Q: What does DFT (r2SCAN) give for orthorhombic NiScSi₃ in #65?
A: The E_above_hull is 0.0 meV atom⁻¹, the cohesive energy per atom is 5.18 eV/atom, the DOS(E_F) is 0.24 per eV per atom, the Sommerfeld parameter γ from the bare DOS at E_F is 2.85 mJ/(mol K²) and the crystal density is 4.14 g cm⁻³.
Measurements on NiScSi3 (Amm2) find a density of 4.09 g/cm³ (measured density).

Q: What does DFT (r2SCAN) give for monoclinic Mo₂N₃ in #8?
A: The E_above_hull is 24 meV atom⁻¹, the cohesive energy per atom is 5.63 eV/atom, the DOS(E_F) is 0.04 per eV per atom, the Sommerfeld parameter γ from the bare DOS at E_F is 0.40 mJ/(mol K²) and the crystal density is 7.19 g cm⁻³.

Task: estimate the r2SCAN with the coupling to phonons result for rock-salt YS in Fm-3m.
Answer: r2SCAN Sommerfeld coefficient 3.63 mJ/(mol K²)
Experiment gives YS (Fm-3m) a Sommerfeld coefficient of 3 mJ/(mol K²) (single crystal, uncertainty 0.001, thermal relaxation calorimetry).

Task: estimate the PBEsol+DMFT result for TiWSi4 in P4/nmm.
Answer: electronic specific-heat coefficient γ 5.742 mJ/(mol K²)